* layered LiO2V: LAK conventional cell volume (hexagonal axes) 109.1 Å³, number of formula units Z 3
* O11SrTa2V2 (No. 8): r2SCAN conventional cell volume (32 atoms) 474.9 Å³